Simulation summary

DFT (r2SCAN) gives Zn6AgMn [P4/mmm] an electric field gradient V_zz at Mn of 0.74 ×10²¹ V/m², a Mn quadrupolar asymmetry parameter η_Q of 0.00, a magnitude of the Mn quadrupole coupling constant of 5.94 MHz, a highest-frequency Mn NQR line of 1.78 MHz, an electric field gradient V_zz at Ag of 0.40 ×10²¹ V/m² and an Ag quadrupolar asymmetry parameter η_Q of 0.00.
DFT (r2SCAN) predicts that ZnTi4C2S [P-6m2] has an electric field gradient V_zz at S of 2.74 ×10²¹ V/m², a S quadrupolar asymmetry parameter η_Q of 0.00, a magnitude of the S quadrupole coupling constant of 4.60 MHz and a highest-frequency S NQR line of 2.30 MHz.
r²SCAN+rVV10 predicts that C8H5NO5 [P21/c] has an electric field gradient V_zz at N of -2.31 ×10²¹ V/m², a N quadrupolar asymmetry parameter η_Q of 0.19, a magnitude of the N quadrupole coupling constant of 1.14 MHz and a highest-frequency N NQR line of 0.909 MHz.
DFT (r2SCAN) gives CuIr2La5 [I4/mcm] an electric field gradient V_zz at Cu of -1.33 ×10²¹ V/m², a Cu quadrupolar asymmetry parameter η_Q of 0.00, a magnitude of the Cu quadrupole coupling constant of 7.07 MHz and a highest-frequency Cu NQR line of 3.54 MHz.
DFT (r2SCAN) predicts that Ca3Mg2Zn [Cmcm] has an electric field gradient V_zz at Mg of -0.56 ×10²¹ V/m², a Mg quadrupolar asymmetry parameter η_Q of 0.47, a magnitude of the Mg quadrupole coupling constant of 2.71 MHz, a highest-frequency Mg NQR line of 0.783 MHz, an electric field gradient V_zz at Zn of 1.86 ×10²¹ V/m² and a Zn quadrupolar asymmetry parameter η_Q of 0.18.
DFT (r2SCAN) gives In2Au8Si [Cm] an electric field gradient V_zz at In of -6.27 ×10²¹ V/m², an In quadrupolar asymmetry parameter η_Q of 0.57, a magnitude of the In quadrupole coupling constant of 117 MHz, a highest-frequency In NQR line of 19.0 MHz, an electric field gradient V_zz at Si of 1.95 ×10²¹ V/m² and a Si quadrupolar asymmetry parameter η_Q of 0.87.
DFT (r2SCAN) predicts that BaRuB2O6 [R-3c] has an electric field gradient V_zz at O of 8.02 ×10²¹ V/m², an O quadrupolar asymmetry parameter η_Q of 0.68, a magnitude of the O quadrupole coupling constant of 4.97 MHz and a highest-frequency O NQR line of 1.39 MHz.
r²SCAN+rVV10 predicts that BiAcLaN [P4/nmm] has an electric field gradient V_zz at La of 16.0 ×10²¹ V/m², a La quadrupolar asymmetry parameter η_Q of 0.00, a magnitude of the La quadrupole coupling constant of 79.5 MHz, a highest-frequency La NQR line of 17.0 MHz, an electric field gradient V_zz at Ac of -23.6 ×10²¹ V/m² and an Ac quadrupolar asymmetry parameter η_Q of 0.00.
DFT (r2SCAN) predicts that Ga4PdLa5 [P4/mmm] has an electric field gradient V_zz at Pd of -3.49 ×10²¹ V/m², a Pd quadrupolar asymmetry parameter η_Q of 0.00, a magnitude of the Pd quadrupole coupling constant of 55.6 MHz and a highest-frequency Pd NQR line of 16.7 MHz.
r²SCAN+rVV10 predicts that Rb3Cu3P2 [R-3m] has an electric field gradient V_zz at Cu of -10.4 ×10²¹ V/m², a Cu quadrupolar asymmetry parameter η_Q of 0.10, a magnitude of the Cu quadrupole coupling constant of 55.3 MHz, a highest-frequency Cu NQR line of 27.7 MHz, an electric field gradient V_zz at P of -0.098 ×10²¹ V/m² and a P quadrupolar asymmetry parameter η_Q of 0.00.
DFT (r2SCAN) predicts that Pd7HfSb2 [I4/mmm] has an electric field gradient V_zz at Hf of -2.82 ×10²¹ V/m², a Hf quadrupolar asymmetry parameter η_Q of 0.00, a magnitude of the Hf quadrupole coupling constant of 230 MHz, a highest-frequency Hf NQR line of 49.3 MHz, an electric field gradient V_zz at Sb of -6.05 ×10²¹ V/m² and a Sb quadrupolar asymmetry parameter η_Q of 0.00.
r²SCAN+rVV10 predicts that TiK2I4Cl2 [C2/m] has an electric field gradient V_zz at Cl of 6.23 ×10²¹ V/m², a Cl quadrupolar asymmetry parameter η_Q of 0.01, a magnitude of the Cl quadrupole coupling constant of 12.3 MHz and a highest-frequency Cl NQR line of 6.16 MHz.
DFT (r2SCAN) gives ReBa2TlN4 [P21/m] an electric field gradient V_zz at Tl of -18.9 ×10²¹ V/m², a Tl quadrupolar asymmetry parameter η_Q of 0.71, an electric field gradient V_zz at Re of -10.1 ×10²¹ V/m², a Re quadrupolar asymmetry parameter η_Q of 0.29, a magnitude of the Re quadrupole coupling constant of 475 MHz and a highest-frequency Re NQR line of 140 MHz.
DFT (r2SCAN) gives W3Sc2Si4 [P21/c] an electric field gradient V_zz at Sc of -0.92 ×10²¹ V/m², a Sc quadrupolar asymmetry parameter η_Q of 0.65, a magnitude of the Sc quadrupole coupling constant of 4.91 MHz and a highest-frequency Sc NQR line of 1.00 MHz.
DFT (r2SCAN) predicts that Al3RuCa2 [P63/mmc] has an electric field gradient V_zz at Ca of 2.75 ×10²¹ V/m², a Ca quadrupolar asymmetry parameter η_Q of 0.00, a magnitude of the Ca quadrupole coupling constant of 2.71 MHz, a highest-frequency Ca NQR line of 0.582 MHz, an electric field gradient V_zz at Ru of -5.26 ×10²¹ V/m² and a Ru quadrupolar asymmetry parameter η_Q of 0.00.
r²SCAN+rVV10 predicts that C26H20Mn2N4O12P2 [P-1] has an electric field gradient V_zz at Mn of 1.74 ×10²¹ V/m², a Mn quadrupolar asymmetry parameter η_Q of 0.50, a magnitude of the Mn quadrupole coupling constant of 13.9 MHz, a highest-frequency Mn NQR line of 3.98 MHz, an electric field gradient V_zz at P of -3.48 ×10²¹ V/m² and a P quadrupolar asymmetry parameter η_Q of 0.70.
r²SCAN+rVV10 gives UCu2Ba2Te5 [C2/m] an electric field gradient V_zz at Ba of 4.83 ×10²¹ V/m², a Ba quadrupolar asymmetry parameter η_Q of 0.23, a magnitude of the Ba quadrupole coupling constant of 27.5 MHz, a highest-frequency Ba NQR line of 13.9 MHz, an electric field gradient V_zz at Cu of 1.53 ×10²¹ V/m² and a Cu quadrupolar asymmetry parameter η_Q of 0.15.
r²SCAN+U gives Mg4CuO5 [I4/mmm] an electric field gradient V_zz at Cu of 22.0 ×10²¹ V/m², a Cu quadrupolar asymmetry parameter η_Q of 0.00, a magnitude of the Cu quadrupole coupling constant of 117 MHz and a highest-frequency Cu NQR line of 58.5 MHz.
DFT (r2SCAN) gives SrGe2O3S2 [P21/c] an electric field gradient V_zz at Sr of -1.95 ×10²¹ V/m², a Sr quadrupolar asymmetry parameter η_Q of 0.52, a magnitude of the Sr quadrupole coupling constant of 14.4 MHz and a highest-frequency Sr NQR line of 2.35 MHz.
DFT (r2SCAN) gives Fe2Ba2Ge2N [C2/m] an electric field gradient V_zz at Ba of 3.09 ×10²¹ V/m², a Ba quadrupolar asymmetry parameter η_Q of 0.51, a magnitude of the Ba quadrupole coupling constant of 17.7 MHz, a highest-frequency Ba NQR line of 9.20 MHz, an electric field gradient V_zz at Fe of -4.22 ×10²¹ V/m² and a Fe quadrupolar asymmetry parameter η_Q of 0.27.
DFT (r2SCAN) gives CaFe2P2 [I4/mmm] an electric field gradient V_zz at Ca of -0.80 ×10²¹ V/m², a Ca quadrupolar asymmetry parameter η_Q of 0.18, a magnitude of the Ca quadrupole coupling constant of 0.785 MHz, a highest-frequency Ca NQR line of 0.168 MHz, an electric field gradient V_zz at Fe of 2.12 ×10²¹ V/m² and a Fe quadrupolar asymmetry parameter η_Q of 0.30.
DFT (r2SCAN) predicts that Ga5AuSc [P4/mmm] has an electric field gradient V_zz at Sc of -0.49 ×10²¹ V/m², a Sc quadrupolar asymmetry parameter η_Q of 0.00, a magnitude of the Sc quadrupole coupling constant of 2.63 MHz and a highest-frequency Sc NQR line of 0.563 MHz.
DFT (r2SCAN) gives AuSiAs [C2] an electric field gradient V_zz at Si of 2.60 ×10²¹ V/m², a Si quadrupolar asymmetry parameter η_Q of 0.11, an electric field gradient V_zz at As of 12.5 ×10²¹ V/m², an As quadrupolar asymmetry parameter η_Q of 0.14, a magnitude of the As quadrupole coupling constant of 94.3 MHz and a highest-frequency As NQR line of 47.3 MHz.
DFT (r2SCAN) predicts that BiIn2Mg4 [Cmcm] has an electric field gradient V_zz at In of -13.1 ×10²¹ V/m², an In quadrupolar asymmetry parameter η_Q of 0.69, a magnitude of the In quadrupole coupling constant of 244 MHz, a highest-frequency In NQR line of 39.0 MHz, an electric field gradient V_zz at Bi of 47.8 ×10²¹ V/m² and a Bi quadrupolar asymmetry parameter η_Q of 0.05.